LuNiAl2 [Cmcm]
functional: DFT-PBEsol
volume of the unit cell (Z = 4): 264.6 Å³

RuCoS4 [P21/c]
functional: DFT-r2SCAN
cell volume V: 174.8 Å³
number of formula units Z: 2
volume per atom: 14.57 Å³

NiPdGe2 [Pmc21]
functional: DFT (LDA)
volume of the unit cell (Z = 2): 112.7 Å³

Al3GaAs3P [R3m]
functional: PET-OMAD-S (machine-learned potential)
unit cell volume (hexagonal axes): 533.0 Å³
number of atoms in the cell: 24

Ca4Al6O13 [I-43m]
functional: DFT-r2SCAN
volume of the conventional unit cell (Z = 2): 680.3 Å³

CuTiHf [Cmmm]
functional: DFT-PBEsol
cell volume V: 198.3 Å³
number of atoms in the cell: 12
volume per atom: 16.52 Å³

ZrSrF6 [Fm-3m]
functional: PBE0
unit cell volume (Z = 4): 697.0 Å³

Ni4LaSi [Cmmm]
functional: DFT-PBEsol
conventional cell volume: 166.2 Å³
number of formula units Z: 2